DFT results

We ran r2SCAN meta-GGA on Ir$_2$Ni$_4$Pt$_3$ in C2/m and found that its Ni 3d partial density of states at the Fermi level per eV per Ni atom is 1.13, its Ir 5d partial density of states at the Fermi level per eV per Ir atom is 0.90 and its Pt 5d partial density of states at the Fermi level per eV per Pt atom is 0.55. We ran r2SCAN meta-GGA on IrNi$_6$V$_2$ in C2/m and found that its V 3d partial density of states at the Fermi level per eV per V atom is 0.89, its Ni 3d partial density of states at the Fermi level per eV per Ni atom is 0.88 and its Ir 5d partial density of states at the Fermi level per eV per Ir atom is 0.91. We ran r2SCAN meta-GGA on BCaGa$_2$Ni$_2$ in P4/mmm and found that its Ca 3d partial density of states at the Fermi level per eV per Ca atom is 0.29, its Ni 3d partial density of states at the Fermi level per eV per Ni atom is 0.39, its Ga 4s partial density of states at the Fermi level per eV per Ga atom is 0.036, its Ga 4p partial density of states at the Fermi level per eV per Ga atom is 0.29 and its B 2p partial density of states at the Fermi level per eV per B atom is 0.19. When CaIn$_2$La$_3$ in Pmma is calculated with r2SCAN meta-GGA, the Ca 3d partial density of states at the Fermi level per eV per Ca atom is 0.11, the La 5d partial density of states at the Fermi level per eV per La atom is 0.42, the La 4f partial density of states at the Fermi level per eV per La atom is 0.046, the In 5s partial density of states at the Fermi level per eV per In atom is 0.007 and the In 5p partial density of states at the Fermi level per eV per In atom is 0.25. We ran r2SCAN meta-GGA on Sc3PdC4 in Immm and found that its Sc 3d partial density of states at the Fermi level per eV per Sc atom is 0.35, its Pd 4d partial density of states at the Fermi level per eV per Pd atom is 0.26 and its C 2p partial density of states at the Fermi level per eV per C atom is 0.15. When Bi3Ru3O11 in Pn-3 is calculated with r2SCAN meta-GGA, the Bi 6s partial density of states at the Fermi level per eV per Bi atom is 0.011, the Bi 6p partial density of states at the Fermi level per eV per Bi atom is 0.037, the Ru 4d partial density of states at the Fermi level per eV per Ru atom is 0.76 and the O 2p partial density of states at the Fermi level per eV per O atom is 0.10. We ran r2SCAN+rVV10 on Hg2MnTa2Se6 in C2/m and found that its Hg 5d partial density of states at the Fermi level per eV per Hg atom is 0.001, its Mn 3d partial density of states at the Fermi level per eV per Mn atom is 0.068, its Ta 5d partial density of states at the Fermi level per eV per Ta atom is 0.17 and its Se 4p partial density of states at the Fermi level per eV per Se atom is 0.033. We ran r2SCAN meta-GGA on InIr$_2$Ti$_6$ in C2/m and found that its Ti 3d partial density of states at the Fermi level per eV per Ti atom is 0.81, its Ir 5d partial density of states at the Fermi level per eV per Ir atom is 0.27, its In 5s partial density of states at the Fermi level per eV per In atom is 0.028 and its In 5p partial density of states at the Fermi level per eV per In atom is 0.15.